Calculated properties

trigonal HfPt₃Se₆Te₂ [P3m1] was studied in SCAN+rVV10, where its unit cell volume equals 279.5 Å³, its number of atoms in the cell equals 12 and its volume per atom equals 23.29 Å³.
Within vdW-DF-cx, tetragonal La₂O₂Te [I4/mmm] is found to have a unit cell volume (Z = 2) of 216.6 Å³ and a volume per atom of 21.66 Å³.
tetragonal SiGe [I4̄m2] was studied in Tersoff (force field), where its unit cell volume equals 425.5 Å³ and its number of formula units Z equals 10.
Within PBE, Ag5Hg [P3m1] is found to have a unit cell volume (12 atoms) of 225.3 Å³ and a volume per atom of 18.78 Å³.
monoclinic In₆O₃N₂ [C2/m] was studied in SevenNet-l3i5 (machine-learned potential), where its unit cell volume equals 337.9 Å³, its number of formula units Z equals 2 and its volume per atom equals 15.36 Å³.
Within HSE06, MgCu2SiS2Se2 [Fmm2] is found to have a unit cell volume of 653.2 Å³, a number of formula units Z of 4 and a volume per atom of 20.41 Å³.
monoclinic SrSnP₂Se₆ [P2₁] was studied in r2SCAN+rVV10, where its unit cell volume (20 atoms) equals 524.6 Å³.
Within PBEsol, tetragonal intermetallic ScZr₃Cu₄ [P4/mmm] is found to have a unit cell volume (8 atoms) of 134.0 Å³.
monoclinic RbKTl₂Br₂Cl₂ [P2/m] was studied in r2SCAN+SOC, where its unit cell volume equals 287.4 Å³ and its number of formula units Z equals 1.
Within r2SCAN, tetragonal Np₂Ti₂O₅S₂ [I4/mmm] is found to have a unit cell volume (22 atoms) of 342.1 Å³ and a volume per atom of 15.55 Å³.
Ca2CuN2 [I4/mmm] was studied in PBEsol, where its unit cell volume equals 149.7 Å³ and its number of atoms in the cell equals 10.
Within HSE06, trigonal ordered In₀.₂₅Ga₀.₇₅P₀.₂₅Sb₀.₇₅ [P3m1] is found to have a unit cell volume of 225.6 Å³, a number of atoms in the cell of 8 and a volume per atom of 28.20 Å³.
Within r2SCAN, tetragonal scandium sulfide (Sc₃S₄) [I4/mmm] is found to have a unit cell volume (14 atoms) of 275.5 Å³.
Ti4NbN4 [Cm] was studied in r2SCAN, where its unit cell volume equals 192.2 Å³ and its number of atoms in the cell equals 18.
Within HSE06, NaBiSeTe [R3m] is found to have a unit cell volume (hexagonal axes) of 357.4 Å³ and a number of formula units Z of 3.
Within r2SCAN+rVV10, rhombohedral C₁₂N [R3̄] is found to have a unit cell volume (hexagonal axes, Z = 6) of 669.2 Å³.
orthorhombic magnesium lead tin sulfide (Mg₂PbSnS₄) [Pmm2] was studied in PBEsol, where its unit cell volume equals 171.0 Å³ and its number of formula units Z equals 1.
Within PBEsol, tetragonal terbium manganese antimonide (TbMnSb₂) [P4/nmm] is found to have a unit cell volume of 178.6 Å³ and a number of formula units Z of 2.
Within r2SCAN, defect chalcopyrite CdAl2Se4 [I-4] is found to have a unit cell volume (14 atoms) of 365.0 Å³.
Within r2SCAN, cubic intermetallic TaCo [Pm3̄m] is found to have a unit cell volume of 29.11 Å³ and a number of formula units Z of 1.
tetragonal Na₂Ti₂As₂O [I4/mmm] was studied in optB88-vdW, where its unit cell volume equals 250.7 Å³ and its number of formula units Z equals 2.
PrCoO3 [P63mc] was studied in PBE, where its unit cell volume equals 119.4 Å³, its number of formula units Z equals 2 and its volume per atom equals 11.94 Å³.
Within r2SCAN+rVV10, AgAlP2S6 [C2] is found to have a unit cell volume of 406.2 Å³ and a number of formula units Z of 2.
Within r2SCAN+rVV10, rhombohedral ordered Cs₀.₅Rb₀.₅I [R3̄m] is found to have a unit cell volume (hexagonal axes, 12 atoms) of 629.5 Å³.